DFT-r2SCAN run on Sn3SiC (Ima2), at a pressure of 4 GPa finished: maximum first-shell bond length around carbon = 1.657 angstrom, relative change in volume ΔV/V_0 = -4.518 %
r2SCAN+D3(BJ) run on Si2C3 (Imma), +1.6% equibiaxial strain in (010) finished: maximum first-shell bond length around carbon = 1.537 angstrom, out-of-plane strain normal to (010) = -0.647 %